Simulation summary

Task: estimate the r2SCAN result for VCu2 [I4/mmm].
Answer: bulk elastic modulus 149 GPa

Task: estimate the r2SCAN result for Ba2Y(CO3)2F3 [#60] (at 300 K).
Answer: cubic force at classical thermal amplitudes (% of harmonic) 14, percentage contribution of four-phonon processes to the scattering of heat-carrying phonons 15 and percent of lattice heat conduction due to interband phonon tunneling 23

Task: estimate the HSE06 result for the (010) surface of Ti2Mo3Si3 [Ibam] (9.7 Å film) (remark: doubtful: it includes the strain energy of another functional's geometry).
Answer: specific surface energy 2.7 J/m^2

Task: estimate the r2SCAN with the coupling to phonons result for NdRu2B2 [#70].
Answer: linear specific heat coefficient γel (r2SCAN, incl. any SOC correction) 6.70 mJ/(mol K²)